Al₆ON₃ (P3m1) by DFT (r2SCAN) -> unit-cell volume (10 atoms) 127.7 Å³
BaIn₂O₄ (Pnma) by DFT (r2SCAN) -> unit-cell volume 397.6 Å³, number of atoms in the cell 28, volume per atom 14.20 Å³
Ta₅Ti₂Ru₇ (P4/mmm) by PET-OMat-S (machine-learned potential) -> unit-cell volume 218.4 Å³, number of formula units Z 1, volume per atom 15.60 Å³
TaMoS₄ (C2/m) by PBE+D3(BJ) -> unit-cell volume 431.9 Å³, number of atoms in the cell 24
NaLi₂AgSr₂S₄ (Cm) by DFT (r2SCAN) -> unit-cell volume (Z = 2) 442.5 Å³
InSb2Se3 (P-3m1) by r2SCAN+rVV10 -> unit-cell volume 330.1 Å³, number of atoms in the cell 12, volume per atom 27.51 Å³
In₄AlBN₆ (P3m1) by DFT (PBEsol) -> unit-cell volume 156.5 Å³, number of atoms in the cell 12
Be₂Zn₂SeS₃ (Cm) by PET-MAD-S 1.6+D3(BJ) (machine-learned potential) -> unit-cell volume 276.5 Å³, number of formula units Z 2
RbCuThSe3 (Cmcm) by r2SCAN+rVV10 -> unit-cell volume (Z = 4) 682.3 Å³, volume per atom 28.43 Å³
Zr₂AuNiCu₂In₂ (P-4m2) by DFT (PBEsol) -> unit-cell volume 132.2 Å³, number of formula units Z 1
Nb5MoMn4 (P4/mmm) by DFT (PBEsol) -> unit-cell volume (10 atoms) 143.8 Å³
GeO (P2₁3) by SCAN+rVV10 -> unit-cell volume 113.4 Å³, number of atoms in the cell 8, volume per atom 14.18 Å³
HfCl4 (P2/c) by PET-OMAD-S+D3(BJ) (machine-learned potential) -> unit-cell volume 254.0 Å³, number of formula units Z 2
Tm₃Ru₂ (I4/mmm) by DFT (r2SCAN) -> unit-cell volume (10 atoms) 212.0 Å³, volume per atom 21.20 Å³
CuAlCr₄Te₈ (F-43m) by DFT (r2SCAN) -> unit-cell volume 1468 Å³, number of atoms in the cell 56, volume per atom 26.21 Å³
In₂Ga₂P₃Bi (Cm) by PET-OMat-S (machine-learned potential) -> unit-cell volume 421.9 Å³, number of atoms in the cell 16
Al2AsSb (Aem2) by MACE-MPA-0 (machine-learned potential) -> unit-cell volume 841.2 Å³, number of atoms in the cell 32
α-BiNbO₄ by r2SCAN+rVV10 -> unit-cell volume (24 atoms) 330.2 Å³
Ta₂Nb (P-3m1) by DFT (PBEsol) -> unit-cell volume 52.85 Å³, number of formula units Z 1, volume per atom 17.62 Å³
YBaCuFeO5 (P4mm) by CHGNet 0.3.0 (machine-learned potential) -> unit-cell volume 123.1 Å³, number of atoms in the cell 9
Y₃TiO₆ (Pm) by r2SCAN+U -> unit-cell volume 387.9 Å³, number of atoms in the cell 30, volume per atom 12.93 Å³
YFeIr (Cmcm) by DFT (r2SCAN) -> unit-cell volume 415.0 Å³, number of atoms in the cell 24
MnThO₃ (Pnma) by r2SCAN+U -> unit-cell volume (20 atoms) 264.6 Å³
CdCu₂O₃ (P2/m) by BLYP -> unit-cell volume (Z = 1) 76.64 Å³